[r2SCAN] Bi2O5S in P1: wavenumber of the highest-lying longitudinal polar phonon = 1063 cm⁻¹
[r2SCAN and r2SCAN+rVV10] Ni3Cs2Se4 in Fmmm: wavenumber of the highest-lying longitudinal polar phonon = 302 cm⁻¹
[r2SCAN+U and HSE06] olivine-type MnMgGeO4: wavenumber of the highest-lying longitudinal polar phonon = 845 cm⁻¹
[r2SCAN] In2Zn2O5 in P63/mmc: wavenumber of the highest-lying longitudinal polar phonon = 730 cm⁻¹